First-principles data

1. Sc2Ga2Al (P4/mbm, no. 127): r2SCAN meta-GGA EFG Vzz (Sc) -2.51 ×10²¹ V/m², quadrupole asymmetry parameter for scandium 0.68, magnitude of CQ(Sc) 13.4 MHz, Sc NQR frequency ν_NQR (highest line) 2.73 MHz, EFG Vzz (Ga) -6.69 ×10²¹ V/m², quadrupole asymmetry parameter for gallium 0.56
2. CsRa2Cr2F11 (I4/mmm, no. 139): HSE06 hybrid DFT maximum magnitude of the atomic-sphere moment μ(Cr) 2.42 μ_B
3. K2RhBr2Cl4 (I4/mmm, no. 139): r2SCAN+rVV10 EFG Vzz (Br) 38.7 ×10²¹ V/m², quadrupole asymmetry parameter for bromine 0.00, magnitude of CQ(Br) 289 MHz, Br NQR frequency ν_NQR (highest line) 144 MHz, EFG Vzz (Cl) 19.7 ×10²¹ V/m², quadrupole asymmetry parameter for chlorine 0.15
4. In2TeO6 (indium tellurate) (P321, no. 150), Mg on the In site, Wyckoff 3f, x = 0.71, y = 0, z = 0.5: r2SCAN with HSE06 band edges (remark: further charges may be stable) unpaired electron number in the q = 0 state 1, unpaired electron number in the q = -1 state 0.00
5. chalcopyrite NaPN2: r2SCAN meta-GGA vibrational frequency with the highest IR intensity 1029 cm-1, intensity of the strongest infrared line 1967 km/mol, combined IR intensity of all vibrational modes 4920 km/mol, highest infrared-active longitudinal optical mode frequency 1202 cm-1
6. Y3SbSe2 (Immm, no. 71): DFT-LDA cell volume per atom 24.4 Å³ per atom
7. CuInS2(110) [I-42d] covered by Co2FeAl(110) [Fm-3m]: r2SCAN+rVV10 with HSE06 band edges (remark: this method failed a lab check: a barrier's change between two metals on one substrate) electron Schottky barrier -0.03 eV, hole Schottky barrier 1.22 eV
8. BaMn(PO4)2 (C2/m, no. 12), calculated at 300 K: r2SCAN+U cubic force at classical thermal amplitudes (% of harmonic) 13, four-phonon scattering as a percentage of all scattering of heat-carrying phonons 15, coherence contribution to lattice thermal conductivity in percent 8
9. ordered BiSbS1.5Se1.5, neutral S-on-Bi antisite defect (3-fold site) in a sheet, 30-atom host supercell: PBEsol+D3(BJ) (remark: doubtful) E_vac − E_CBM 4.95 eV
10. CrFeCo2 (P4/mmm, no. 123): r2SCAN meta-GGA Curie point Tc 1890 K, magnetic transition temperature from mean-field theory (MFT) 2340 K, spin-wave bandwidth 747 meV
11. BiSc0.75Lu0.25O3/PbSnO3 heterojunction on BiSc0.75Lu0.25O3(001): a dielectric-dependent hybrid + SOC valence-band offset (first layer minus the second layer) 0.066 eV, calculated band gap Eg of the first layer 3.523 eV, calculated band gap Eg of the second layer 2.999 eV
12. Y3Fe7Al2 (R-3m): r2SCAN meta-GGA Y 4d orbital occupancy per atom 2.3, occupied Y 4d band center relative to the Fermi level -1.82 eV, Fe 3d orbital occupancy per atom 6.7, occupied Fe 3d band center relative to the Fermi level -2.24 eV, Al 3p orbital occupancy per atom 2.5, occupied Al 3p band center relative to the Fermi level -2.93 eV